Calculated properties

At the r2SCAN level, orthorhombic Nb4W (Fmmm) shows a cell volume V of 350.0 Å³ and a number of atoms in the cell of 20.
According to SCAN, chalcopyrite AgInSe2 (I-42d) has a unit cell volume (Z = 4) of 444.8 Å³.
According to r2SCAN, tetragonal Zr2RhIn8 (P4/mmm) has a conventional cell volume of 240.9 Å³ and a number of atoms in the cell of 11.
At the PBEsol level, orthorhombic ZnScAlO4 (Imma) shows a cell volume of 296.6 Å³ and a number of atoms in the cell of 28.
At the optB88-vdW level, tetragonal HfTi2In (P4/mmm) shows a unit cell volume of 77.12 Å³ and a number of formula units Z of 1.
At the r²SCAN+D3(BJ) level, 3R-WS2 (R3m) shows a unit-cell volume (hexagonal axes) of 161.6 Å³ and a number of formula units Z of 3.
According to LDA, B3 ZnO has a unit cell volume of 91.37 Å³ and a number of formula units Z of 4.
At the HSE06 level, tetragonal Mg2NF (I41/amd) shows a unit-cell volume (16 atoms) of 175.0 Å³.
At the r2SCAN level, monoclinic K2N2Cl (C2/m) shows a unit cell volume of 234.7 Å³ and a number of formula units Z of 2.
At the PET-OMat-S (machine-learned potential) level, trigonal VPt4Si5 (P3m1) shows a conventional cell volume (10 atoms) of 164.0 Å³ and a volume per atom of 16.40 Å³.
According to B3LYP, pyrochlore Nd2Zr2O7 has a conventional cell volume (Z = 8) of 1254 Å³ and a volume per atom of 14.25 Å³.
At the SevenNet-l3i5 (machine-learned potential) level, fcc Mo shows a cell volume (4 atoms) of 64.58 Å³.
According to MEAM (force field), rhombohedral Ni3Fe (R-3m) has a volume of the unit cell (hexagonal axes) of 134.4 Å³ and a number of formula units Z of 3.
At the LDA level, K2MnF4 (I4/mmm) shows a cell volume of 211.1 Å³ and a number of formula units Z of 2.
At the r2SCAN level, triclinic Sc3In3Sn2GeAl3 (P-1) shows a unit cell volume (Z = 1) of 247.7 Å³.
At the mBEEF level, orthorhombic Ti6HfNb2In3 (Cmmm) shows a unit-cell volume (Z = 2) of 440.0 Å³ and a volume per atom of 18.33 Å³.
According to r²SCAN+rVV10, rhombohedral ZnAlAsSe (R3m) has a volume of the conventional unit cell (hexagonal axes) of 270.7 Å³ and a number of atoms in the cell of 12.
At the GFN1-xTB (tight binding) level, GaAl4As5 (Imm2) shows a unit cell volume of 442.8 Å³ and a number of atoms in the cell of 20.
At the PET-OMat-S (machine-learned potential) level, CoCu (C2/m) shows a volume of the conventional unit cell (Z = 4) of 90.68 Å³ and a volume per atom of 11.34 Å³.
According to PBEsol, CuAl2-type Ta2Ni has a unit cell volume of 182.6 Å³ and a number of atoms in the cell of 12.
At the PET-MAD-S 1.6 (machine-learned potential) level, zincblende ZnS shows a volume of the unit cell of 156.6 Å³, a number of formula units Z of 4 and a volume per atom of 19.58 Å³.
At the r2SCAN level, aluminate sodalite Sr4Al6O12S shows a cell volume V of 797.2 Å³ and a number of formula units Z of 2.
At the r²SCAN+rVV10 level, Cd2AsI (I-42d) shows a cell volume of 532.3 Å³ and a number of atoms in the cell of 16.
At the SCAN+rVV10 level, tetragonal Ag4Mg5Ga (P4/mmm) (remark: doubtful: it relaxed to a cell whose proportions differ from the given one's by over 8%) shows a unit cell volume of 174.6 Å³ and a number of atoms in the cell of 10.
At the r2SCAN level, trigonal Zr2TiC3 (P-3m1) shows a conventional cell volume (6 atoms) of 72.66 Å³.
At the r2SCAN level, monoclinic Ca2MnRuO6 (P21/c) shows a unit cell volume of 218.4 Å³ and a number of formula units Z of 2.
According to r²SCAN+rVV10, tetragonal Rb2PtCl4 (P4/mmm) has a unit cell volume (7 atoms) of 218.3 Å³.
At the r²SCAN+SOC level, trigonal SrLaAg2Sn2 (P-3m1) shows a volume of the unit cell of 166.4 Å³ and a number of atoms in the cell of 6.
According to r2SCAN, Hf4W (I4/m) has a conventional cell volume of 209.4 Å³, a number of atoms in the cell of 10 and a volume per atom of 20.94 Å³.
At the LDA level, orthorhombic Ca3S2Se (Immm) shows a conventional cell volume (Z = 2) of 269.1 Å³.
According to HSE06, tetragonal MgY2Ag (P4/mmm) has a cell volume of 103.3 Å³ and a number of atoms in the cell of 4.
According to HSE06, trigonal Ca2CuZn6 (P-3m1) has a unit-cell volume of 169.9 Å³ and a number of atoms in the cell of 9.